DFT results

Task: estimate the r²SCAN+rVV10 with HSE06 band edges result for Si at the Al position in monoclinic Cu$_2$Al$_2$Te$_3$S (C2, monoclinic).
Answer: PL band width W(300 K) for hole capture by the 0 state 0.33 eV

Task: estimate the r²SCAN with HSE06 band edges result for P at the S position in tetragonal SrS$_3$ (P$\bar{4}$2$_1$m, tetragonal) (site 2c at 0 0.5 0.19) (remark: further charges may be stable).
Answer: photoluminescence linewidth at 300 K for recombination of a conduction-band electron with the defect in charge state 0 0.41 eV

Task: estimate the r²SCAN with HSE06 band edges result for Fe at the Sc position in monoclinic Ca$_2$ScSbO$_6$ (P2$_1$/c, monoclinic) (remark: further charges may be stable).
Answer: PL band width W(300 K) for hole capture by the -1 state 0.63 eV

Q: What does r²SCAN with HSE06 band edges give for N on O's site in Ba4Sn3O10 (I4/mmm) (site 4c at 0 0.5 0)?
A: The PL band width W(300 K) for hole capture by the -1 state is 0.56 eV.

Q: What does r²SCAN+rVV10 with HSE06 band edges give for a Te interstitial in monoclinic In$_2$Te$_2$Se (Cc, monoclinic)?
A: The photoluminescence linewidth at 300 K for recombination of a conduction-band electron with the defect in charge state +1 is 0.26 eV.

Task: estimate the r²SCAN with HSE06 band edges result for an Ag-on-In antisite defect in 3R-AgInO$_2$.
Answer: photoluminescence linewidth at 300 K for recombination of a conduction-band electron with the defect in charge state +1 0.35 eV

Q: What does r²SCAN with HSE06 band edges give for F at the O position in monoclinic Al$_4$GeO$_8$ (C2/m, monoclinic) (site 4i at 0.17 0 0.22)?
A: The PL band width W(300 K) for hole capture by the -1 state is 0.85 eV.

Q: What does r²SCAN with HSE06 band edges give for an interstitial Ta atom in Ge-I?
A: The PL band width W(300 K) for hole capture by the 0 state is 0.25 eV.

Q: What does DFT-HSE06 give for Bi on a lattice site in cubic diamond (C)?
A: The PL band width W(300 K) for hole capture by the 0 state is 0.49 eV.

Q: What does r²SCAN with HSE06 band edges give for N on P's site in Ag3P11 (Cm) (site 2a at 0.81 0 0.04)?
A: The PL band width W(300 K) for hole capture by the -2 state is 0.31 eV.

Q: What does r²SCAN with HSE06 band edges give for Cl at the O position in scheelite-type RbIO$_4$?
A: The PL band width W(300 K) for hole capture by the 0 state is 0.72 eV.

Task: estimate the r²SCAN with HSE06 band edges result for S at the F position in monoclinic Sr$_3$B$_6$O$_{11}$F$_2$ (P2$_1$, monoclinic) (site 2a at 0.37 0.92 0.39).
Answer: photoluminescence linewidth at 300 K for recombination of a conduction-band electron with the defect in charge state 0 0.70 eV

Q: What does r²SCAN with HSE06 band edges give for F at the O position in orthorhombic Li$_2$GeO$_3$ (Cmc2$_1$, orthorhombic) (site 8b at 0.15 0.18 0.4)?
A: The PL band width W(300 K) for hole capture by the -1 state is 0.76 eV.

Task: estimate the r²SCAN+rVV10 with HSE06 band edges result for a Te interstitial in tetragonal YAgTe$_2$ (P$\bar{4}$2$_1$m, tetragonal).
Answer: PL band width W(300 K) for hole capture by the -1 state 0.38 eV

Q: What does r²SCAN with HSE06 band edges give for a Si-on-Zn antisite defect in chalcopyrite ZnSiAs$_2$?
A: The PL band width W(300 K) for hole capture by the +1 state is 0.31 eV.

Task: estimate the r²SCAN with HSE06 band edges result for Al at the Sn position in trigonal BiSnSbO$_6$ (P$\bar{3}$1c, trigonal) (remark: further charges may be stable).
Answer: photoluminescence linewidth at 300 K for recombination of a conduction-band electron with the defect in charge state 0 0.68 eV

Q: What does r²SCAN with HSE06 band edges give for a S-on-O antisite defect in triclinic Na$_2$Ba$_2$UO$_2$S$_4$ (P$\bar{1}$, triclinic)?
A: The photoluminescence linewidth at 300 K for recombination of a conduction-band electron with the defect in charge state +1 is 0.48 eV.

Q: What does r²SCAN with HSE06 band edges give for a vacant O site in c-In$_2$O$_3$ (remark: further charges may be stable)?
A: The PL band width W(300 K) for hole capture by the +1 state is 0.44 eV.

Q: What does DFT-HSE06 give for O vacancy in scheelite-type CaMoO4 (I41/a) (remark: further charges may be stable)?
A: The photoluminescence linewidth at 300 K for recombination of a conduction-band electron with the defect in charge state +2 is 0.76 eV.

Q: What does r²SCAN+rVV10 with HSE06 band edges give for Mg at the Sc position in rhombohedral ScI$_3$ (R$\bar{3}$, rhombohedral) (remark: further charges may be stable)?
A: The photoluminescence linewidth at 300 K for recombination of a conduction-band electron with the defect in charge state 0 is 0.47 eV.

Task: estimate the r²SCAN with HSE06 band edges result for N at the O position in wolframite-type GaTaO$_4$ (P2/c, monoclinic) (site 4g at 0.27 0.39 0.42).
Answer: photoluminescence linewidth at 300 K for recombination of a conduction-band electron with the defect in charge state 0 0.72 eV

Task: estimate the r²SCAN+rVV10 with HSE06 band edges result for a Cs-on-Sm antisite defect in orthorhombic CsSmSiS$_4$ (P2$_1$2$_1$2$_1$, orthorhombic).
Answer: photoluminescence linewidth at 300 K for recombination of a conduction-band electron with the defect in charge state -1 0.51 eV

Q: What does DD-RSH-CAM give for As at the Si position in CdSiP$_2$ chalcopyrite?
A: The PL band width W(300 K) for hole capture by the 0 state is 0.28 eV.

Q: What does r²SCAN with HSE06 band edges give for Li at the Mg position in triclinic Mg$_4$ZrN$_4$ (P$\bar{1}$, triclinic) (site 2i at 0.24 1.0 0.08) (remark: further charges may be stable)?
A: The photoluminescence linewidth at 300 K for recombination of a conduction-band electron with the defect in charge state 0 is 0.49 eV.